Calculated properties

* monoclinic intermetallic W2Mo5 in C2/m, #12: DFT (PBE) unit cell volume (14 atoms) 222.4 Å³